monoclinic zirconium(IV) oxide, Al$_\text{Zr}$–Al$_\text{Zr}$ center
functional: DFT-r2SCAN
association energy (Al$_\text{Zr}^{0}$ + Al$_\text{Zr}^{0}$ → (Al$_\text{Zr}$–Al$_\text{Zr}$)$^{0}$, energy released on pairing): 1.60 eV
association energy (Al$_\text{Zr}^{-}$ + Al$_\text{Zr}^{-}$ → (Al$_\text{Zr}$–Al$_\text{Zr}$)$^{2-}$, energy released on pairing): 0.03 eV

rhombohedral Sb$_4$S$_3$ (R$\bar{3}$m, rhombohedral)
functional: r²SCAN+rVV10
volume per atom: 26.4 Å3/atom

cubic NbFe$_4$Cu (F$\bar{4}$3m, cubic)
functional: DFT-r2SCAN
avg. Bader charge (Nb): 1.07 e
avg. Bader charge (Fe): -0.22 e
avg. Bader charge (Cu): -0.19 e

tetragonal CuMg$_2$AlSe$_4$ (I$\bar{4}$2m, tetragonal)
functional: DFT-HSE06
lowest energy change on exchanging the positions of two dissimilar atoms: 0.29 eV

C7H6FNO (P21/c)
functional: r²SCAN+rVV10
conduction-band density-of-states effective mass: 3.2 m₀
conduction band effective density of states N$_c$ at 300 K: 1.4e+20 cm^-3
energy difference between the first and second conduction bands: 0.02 eV
m$_h$*: 7.4 m₀
m*$_{DOS}$,h: 9.8 m₀
effective valence band density of states (300 K): 7.7e+20 cm^-3

monoclinic W$_2$Co$_3$Cu$_2$Ni (C2, monoclinic)
functional: SevenNet-0 (machine-learned potential)
highest Gamma-point phonon wavenumber of the calculated cell: 310.2 cm⁻¹
alloy formation enthalpy from the R32 parent compounds W$_2$Co$_3$Ni$_3$ and W$_2$Co$_3$Cu$_3$: 6.205 meV/atom

Rb2PrHoO4 (P2/m)
functional: DFT-r2SCAN
remark: 4f levels left out
energy above the hull (EAH): 18 meV/atom
mass per unit volume: 6.22 g cm⁻³

trigonal Pb$_3$Zr$_2$TiO$_9$ (P3m1, trigonal)
functional: r²SCAN shifted to the HSE06 gap
refractive index perpendicular to the c axis at 589 nm: 2.46
n$_c$(589 nm): 2.40

orthorhombic RbCeMnO$_4$ (Imma, orthorhombic)
functional: r²SCAN+U shifted to the HSE06 gap
long-wavelength refractive index: 2.05
clamped-ion dielectric permittivity ε(∞): 4.21
refractive index n (λ = 589 nm): 2.15
Δn(λ → ∞): 0.226
Δn(589 nm): 0.252
threshold energy for direct absorption of 1 per micrometer: 2.63 eV

monoclinic ordered PbZr$_{0.75}$Ti$_{0.25}$O$_3$ (Cm, monoclinic)
functional: DFT-r2SCAN
electron Fröhlich coupling constant: 1.74
polaron binding energy for electrons: 108 meV
electron polaron mass: 0.70 m₀
α$_h$: 2.45
binding energy E$_{pol}$ of a hole polaron: 154 meV
effective mass of the hole polaron: 1.6 m₀

tetragonal Ba$_4$BiAsO (I4mm, tetragonal)
functional: r²SCAN+rVV10
theoretical E$_g$: 0.87 eV

monoclinic Al$_2$SiTe$_6$ (C2/c, monoclinic)
functional: r²SCAN+rVV10
electron mass in a direction 7° away from the perpendicular to the b–c plane: 0.55 m₀
b-axis electron effective mass: 2.3 m₀
electron mass 7° off the c-axis: 4.2 m₀

I4/mmm Sr$_2$ZnN$_2$(001) covered by Fm$\bar{3}$m Au(111), coincidence cell 3
functional: r²SCAN+rVV10
d$_{min}$ (film–substrate): 3.13 Å
potential step due to the interface dipole: 3.37 eV

orthorhombic Ba$_2$Ge$_2$Se$_5$ (Pnma, orthorhombic), at 600 K
functional: r²SCAN+rVV10
median mean free path (MFP) of heat-conducting phonons: 11 nm
median speed of heat-carrying phonons: 1.7 km s⁻¹
median τ of heat-carrying phonons: 5.8 ps

tetragonal Zr$_4$RhAl (I422, tetragonal)
functional: DFT-r2SCAN
product of resistivity and electron mean free path along the least favourable axis: 29.0 ×10⁻¹⁶ Ω m²

orthorhombic Cu$_2$Au$_6$Al (Fmmm, orthorhombic)
functional: DFT-r2SCAN
zz component of the Cu electric-field-gradient tensor in its principal axis system: -0.68 ×10²¹ V/m²
EFG asymmetry (Cu): 0.13
magnitude of the Cu quadrupole coupling constant: 3.60 MHz
highest zero-field quadrupole resonance frequency of the Cu nuclei: 1.81 MHz
zz component of the Al electric-field-gradient tensor in its principal axis system: -0.52 ×10²¹ V/m²
EFG asymmetry (Al): 0.17

orthorhombic aluminum orthotantalate (AlTaO$_4$) (Pnc2, orthorhombic)
functional: DFT-HSE06
clamped-ion dielectric permittivity ε(∞): 4.11
n: 2.03
birefringence Δn: 0.082
normal-incidence reflectance below the band gap: 0.115
α$_{el}$: 7.37 Å³ per formula unit

Ga3BP4 (R3m)
functional: DFT (LDA)
remark: doubtful: it includes the strain energy of another functional's geometry
ΔE$_f$: -0.23 eV/atom

monoclinic Au$_2$ZnSn (P2$_1$/m, monoclinic), tin-119 Mössbauer spectra
functional: DFT-r2SCAN
tin isomer shift referenced to SnO$_2$ or CaSnO$_3$: 2.58 mm/s
Mössbauer quadrupole splitting of tin: 0.53 mm/s
zz component of the Sn electric-field-gradient tensor in its principal axis system: -6.36 ×10²¹ V/m²
EFG asymmetry (Sn): 0.21

amorphous Fe72Si15Zr13
functional: DFT-r2SCAN
remark: a learned potential made the glass
mass density ρ$_m$: 7.028 g cm⁻³
formation energy per atom: -0.084 eV/atom

PdPtCuAl (F-43m)
functional: DFT-r2SCAN
σ$_{abs}$/V for a small spherical nanoparticle in water at λ = 400–700 nm: 26 μm²/μm³
σ$_{abs}$/V for a small spherical nanoparticle in water at λ = 700–1350 nm: 5.4 μm²/μm³

tetragonal ordered In$_{0.5}$Ga$_{0.5}$N (I$\bar{4}$2d, tetragonal), holes
functional: HSE06+SOC
300 K Seebeck coefficient when doped to 1e+18 carriers per cubic centimeter: 598 μV K⁻¹
300 K Seebeck coefficient when doped to 1e+19 carriers per cubic centimeter: 402 μV K⁻¹
300 K Seebeck coefficient when doped to 1e+20 carriers per cubic centimeter: 220 μV K⁻¹
300 K Seebeck coefficient when doped to 1e+21 carriers per cubic centimeter: 80 μV K⁻¹

triclinic KLi$_4$NbO$_5$ (P$\bar{1}$, triclinic), point defect V$_\text{O}$, site 2i at 0.42 0.71 0.87
functional: DD-RSH-CAM
(2+/+) thermodynamic transition level above the valence band edge: 4.53 eV
(2+/+) thermodynamic transition level below the conduction band edge: 3.08 eV
(+/0) thermodynamic transition level above the valence band edge: 4.76 eV
(+/0) thermodynamic transition level below the conduction band edge: 2.85 eV
(0/−) thermodynamic transition level above the valence band edge: 6.03 eV
(0/−) thermodynamic transition level below the conduction band edge: 1.58 eV

monoclinic CdSeCl (P2/m, monoclinic)
functional: r²SCAN+SOC
spin-orbit-induced spin splitting in the valence band: 0.00 meV
k-linear spin-splitting coefficient of the valence band: 0.00 eV Å
conduction band spin-splitting energy: 0.00 meV
SOC-induced spin-splitting parameter α (conduction band): 0.00 eV Å